crystal	space group	functional	result
CsBe2Cl5	C2	optPBE-vdW	volume of the conventional unit cell (Z = 2) 405.5 Å³
Fe2CoNi4	R3m	PET-OMat-S (machine-learned potential)	volume of the conventional unit cell (hexagonal axes) 231.6 Å³; number of formula units Z 3
PdPtS2	#84	r2SCAN+rVV10	volume of the conventional unit cell 273.1 Å³; number of formula units Z 4; volume per atom 17.07 Å³
NPZnZr	#156	r2SCANh	volume of the conventional unit cell (4 atoms) 62.40 Å³; volume per atom 15.60 Å³
As4GeHfSn2	#8	PBEsol	volume of the conventional unit cell 447.3 Å³; number of formula units Z 2
ordered Si0.5Sn0.5	#186	PET-OMat-S (machine-learned potential)	volume of the conventional unit cell (8 atoms) 223.8 Å³
AsCaMn2O4	#5	r2SCAN+U	volume of the conventional unit cell 433.3 Å³; number of atoms in the cell 32; volume per atom 13.54 Å³
O4Sc2Zn	#227	r2SCAN+rVV10	volume of the conventional unit cell 659.1 Å³; number of formula units Z 8; volume per atom 11.77 Å³
TiNiAl4	Amm2	PET-OMat-S (machine-learned potential)	volume of the conventional unit cell (12 atoms) 176.4 Å³
Al3Ni2Ru	#164	PET-OMAD-S (machine-learned potential)	volume of the conventional unit cell (6 atoms) 73.39 Å³
In3Ga3P4Sb2	P3m1	PBEsol	volume of the conventional unit cell 306.0 Å³; number of atoms in the cell 12; volume per atom 25.50 Å³
As4BeCdGe2	#121	r2SCAN	volume of the conventional unit cell (16 atoms) 357.9 Å³